DFT results

| Compound | Theory | Remark | Result |
|---|---|---|---|
| Fe(110)–fluorite-type BaF2(111) interface | r²SCAN+rVV10 with HSE06 band edges | - | E_c − E_F at the interface 2.80 eV |
| Pt(100) (Fm-3m) on an AgCuS(010) (Cmcm) substrate | r²SCAN+rVV10 with HSE06 band edges | this method failed a lab check: a barrier's change between two metals on one substrate | E_c − E_F at the interface 0.720 eV; E_F − E_v at the interface 0.409 eV |
| Ir(111)–bismite-type Bi2O3(−101) interface | r²SCAN+rVV10 with HSE06 band edges | - | E_c − E_F at the interface 1.93 eV |
| Ag(111) (Fm-3m) on a MnS(100) (Fm-3m) substrate | r²SCAN+rVV10 with HSE06 band edges | this method failed a lab check: a barrier's change between two metals on one substrate | E_c − E_F at the interface 1.40 eV; E_F − E_v at the interface 1.42 eV |